DFT results

According to PET-OMat-S (machine-learned potential), ordered Ba0.5Sr0.5In2Sb2 (P-3m1) has a unit cell volume (10 atoms) of 360.4 Å³ and a volume per atom of 36.04 Å³. At the r2SCAN+rVV10 level, CsTmS2 (P63/mmc) shows a unit cell volume of 221.1 Å³ and a number of atoms in the cell of 8. At the DFT (PBEsol) level, ordered Ba0.25Sr0.5Ca0.25Zr0.5Ti0.5O3 (R3m) shows a unit cell volume (hexagonal axes, 60 atoms) of 787.2 Å³. According to r2SCAN meta-GGA, K3Ag3Sb2 (R-3m) has a unit cell volume (hexagonal axes, Z = 3) of 746.2 Å³.